Simulation summary

HSE gives La2FeAlO6(10-14) in No. 148 (top layer 2 O, then La2FeAlO2, from the bulk band edges) a surface electron affinity χ of 3.24 eV.
r²SCAN predicts that PuH2CP2O6 in No. 12 has a magnitude of the spin contribution to the plutonium magnetic moment in the presence of SOC of 3.46 Bohr magnetons and a spin contribution to the total magnetic moment with SOC of 3.85 μB per formula unit.
r²SCAN gives SrYIn in No. 62 a hull distance of 27 meV/atom, a cohesive energy per atom of 3.23 eV atom⁻¹ and a crystal density of 4.69 g/cm3.
r2SCAN with HSE06 band edges gives Li on Sr's site in Sr6Sc2Al4O15 in C2 (site 4c at 0.17 0.53 0.5) an E_ZPL (electron capture, initial charge 0) of 4.45 eV, a reorganization energy for electron capture by the q = 0 defect of 1.24 eV, a mean energy of the phonons coupled to electron capture by a center of charge 0 of 62 meV, a lower limit on the Huang–Rhys factor for electron capture by a center of charge 0 of 19.8, a classical energy barrier to non-radiative electron capture by the defect in charge state 0 of 2.08 eV and a free-to-bound emission peak (radiative electron capture, initial q = 0) of 3.21 eV.
r2SCAN+rVV10 predicts that SiCaOxNy glass (Si:Ca = 86:14, O:N = 41:59) (remark: a learned potential made the glass; this method failed its lab check; its conductivities tend to be low) has a kAF (T = 100 K) of 0.439 W/(m K), a kAF (T = 150 K) of 0.673 W/(m K), a kAF (T = 200 K) of 0.847 W/(m K), a kAF (T = 250 K) of 0.976 W/(m K), a kAF (T = 400 K) of 1.21 W/(m K) and a kAF (T = 500 K) of 1.29 W/(m K).
GGA-PBEsol predicts that InGa5Bi6 in No. 156 (biaxially strained by -3% in the (0001) plane, cell otherwise fixed) has a frequency of the lowest Γ-point optical mode (negative values denote imaginary frequencies) of 16.12 cm⁻¹.
GGA-PBEsol gives the point defect Cr_Ru in B20 RuGe in No. 198 (1/16 substitution) a total spin moment per cell of 2 Bohr magnetons and a largest atomic spin magnetic moment of 1.903 Bohr magnetons.
r²SCAN predicts that CaAgAu2Ga2 in P-3m1 has a ratio of absorption cross-section to particle volume for a small sphere suspended in water at wavelengths of 400 to 700 nm of 22 μm²/μm³ and a ratio of absorption cross-section to particle volume for a small sphere suspended in water at wavelengths of 700 to 1350 nm of 4.9 μm²/μm³.
rVV10 predicts that TaPt2SSe5 in No. 156 (under an applied pressure of 2 GPa) has a frequency of the lowest Γ-point optical mode (negative values denote imaginary frequencies) of 27.44 cm⁻¹.
r2SCAN+rVV10 predicts that Ti2Te3 in No. 148 has a ρ × λ (worst axis) of 93.6 ×10⁻¹⁶ Ω m² and a transport spin polarization of 3 %.
r²SCAN predicts that Pt2PdAl(010) in No. 69 (top layer half a layer of Pt, then Pt) has a workfunction of 5.03 eV.
r²SCAN predicts that LaAsO3 in No. 160 has a ⟨V_Bader⟩(La) of 21.4 Å³, a ⟨V_Bader⟩(As) of 21.5 Å³ and a ⟨V_Bader⟩(O) of 18.1 Å³.
HSE predicts that Cd5PbSSe5 in R3 has a calculated minimum direct band gap of 1.883 eV.
r²SCAN predicts that CaMgAu4Sn2 in R-3m has an imaginary part of the interband dielectric function at 0.5 eV of 107, an imaginary part of the interband dielectric function at 0.75 eV of 101, an imaginary part of the interband dielectric function at 1 eV of 44, an imaginary part of the interband dielectric function at 1.25 eV of 30, an imaginary part of the interband dielectric function at 1.5 eV of 28 and an imaginary part of the interband dielectric function at 2 eV of 20.
r2SCAN+U+rVV10 shifted to the HSE06 gap predicts that Tl2TiCl5 in Pmmm has a refractive index at 589 nm for light polarized along a of 2.01, a n (E ∥ b, λ = 589 nm) of 2.00 and a refractive index n in the crystallographic c direction at λ = 589 nm of 1.99.
r²SCAN gives La4PdSi3 in No. 25 a magnetic moment of 0.01 μB/atom.
r2SCAN+D3(BJ) gives BiAsTe3 in No. 12 a bulk modulus B of 30 GPa.
r2SCAN+rVV10 gives a random substitutional alloy of MoSe1.771S0.229 in No. 160 an enthalpy of mixing of 0.7 meV/atom, an alloy interaction parameter of 0.011 eV per shared site, a crystal density of 6.61 g/cm3 and a unit-cell volume increase over the Vegard value of 0.2 %.
r2SCAN with spin–orbit coupling predicts that Cu2ZnSiTeSe3 in No. 8 has a VB spin splitting of 2 meV, a coefficient α of the SOC-induced valence-band spin splitting of 0.16 eV Å, a spin splitting of the conduction band of 4 meV and a linear spin-splitting coefficient of the conduction band of 0.39 eV Å.
r²SCAN predicts that W3Mo13 in Amm2 has a ΔHf of 0.00 eV atom⁻¹.
r2SCAN+U predicts that iseite (Mn2Mo3O8) has an axial strain εa (%) at a volume strain of 1% of 0.25 and a per cent change in c-axis length for a unit-cell volume change of 1 per cent of 0.49.
r²SCAN predicts that CaPu2Se4 in I-42d has an electron density-of-states effective mass of 10 m_0, a NC (300 K) of 7.9e+20 per cm³, a spacing of the two lowest conduction bands in the spin channel of the CBM of 0.00 eV, a spin splitting between the conduction band edges of 1.36 eV, a valence-band hole effective mass of 8.0 m_0 and a valence-band density-of-states effective mass of 6.4 m_0.
r²SCAN predicts that a sheet of Mg2SeI2 has an electron affinity χ of 3.25 eV.
r²SCAN gives Hf10AgSb5 in No. 97 a ρ × λ (worst axis) of 56.4 ×10⁻¹⁶ Ω m².